crystal; space group; theory; remark; result
Cr1 Rb1 Se2; R3m; LDA; -; total spin moment 3.0 μB per formula unit
CrB-type YGe; Cmcm; r²SCAN; -; net magnetic moment 0.00 μB/formula unit
I6 Rb2 Ru1; Fm-3m; r²SCAN; another spin order may be lower; magnetic moment per formula unit 2.00 μB
Ir2 La1 Zn2; I4/mmm; r²SCAN; -; net magnetic moment per formula unit 0.00 μB
La3Sb3N; C2/m; r²SCAN+rVV10; -; magnetic moment per formula unit 0.00 μB
half-Heusler ErPtSb; -; r²SCAN; 4f moments left out; total spin moment 0.00 μB per formula unit
Fe6 Ni4 Pd1 Pt3; P1; GGA-PBEsol; another spin order may be lower; magnetic moment per formula unit 20.35 μB
Os2 Pu1 Si2; I4/mmm; PBEsol+SOC; -; net moment 4.33 μB per formula unit
As1 Cu1 Na2; Cmcm; r²SCAN+rVV10; -; net magnetic moment 0.00 μB/formula unit
NaCuMnTe2; P3m1; BEEF-vdW; other calculations of this phase find no net moment; total magnetic moment per formula unit 5.0 μB
TiBiSc2O6; R3; GGA-PBE; another spin order may be lower; magnetic moment 0.93 μB/formula unit
L12 Ni₃Al; -; LDA; -; total spin moment 0.46 μB per formula unit
P2 S3; P2₁/c; r²SCAN+rVV10; -; total spin moment per formula unit 0.00 μB
Cu1 N2 Sr2; I4/mmm; r²SCAN+rVV10; the magnetic order is undecided; magnetic moment 0.00 μB/formula unit
Ir4 Mn1 Ta3; Cmmm; GGA-PBEsol; another spin order may be lower; net moment per formula unit 1.01 μB
Sb3 Sn1 Sr1 Y1; P3m1; r²SCAN; -; total spin moment 0.00 μB/formula unit
C1 La3 Sn1; Pnma; r²SCAN; the magnetic order is undecided; net magnetic moment 0.54 μB per formula unit
Ni3Sb; Pmmn; GGA-PBEsol; -; total magnetic moment 0.00 μB per formula unit
Al1 N1 O5 P2; Fmm2; r²SCAN; -; total magnetic moment 0.00 μB/formula unit
L21 MnRu₂Ga; -; GGA-PBEsol; not the ground state; total magnetic moment 2.2 μB/formula unit
Au4 Mn1 Sc1; P4/mmm; r²SCAN; other calculations of this phase find no net moment; total spin moment 4.02 μB/formula unit
Co3 Mo3 Ru2; Pmm2; MN15-L; another spin order may be lower; net magnetic moment per formula unit 6.12 μB
YFeH4; Cmcm; r²SCAN+rVV10; -; magnetic moment per formula unit 1.00 μB
Cr1 Ga1 O6 Rh1; P4₂nm; r²SCAN; -; total magnetic moment 0.00 μB/formula unit
Ge1 O12 P3 Sb1; R-3; r²SCAN; -; magnetic moment 0.00 μB per formula unit
Cu2 Ga3 Mn3 Ni8; P4/mmm; r²SCAN; -; total magnetic moment 14.43 μB per formula unit
Ni1 Sn1 Zr1; Pnma; r²SCAN; -; magnetic moment 0.52 μB per formula unit
CrSi; P63/mmc; SCAN; another spin order may be lower; net magnetic moment 2.05 μB/formula unit
Be35 O36 Pd1; Cm; r²SCAN; -; total magnetic moment 0.00 μB per formula unit
Ti2GeO6; P42/mnm; r²SCAN; -; net magnetic moment 0.00 μB per formula unit
O3 Se1 Tl2; P-3m1; r²SCAN; -; total magnetic moment 0.00 μB/formula unit
Ca1 O6 Sr2 W1; P2₁/c; HSE06; -; magnetic moment 0.00 μB/formula unit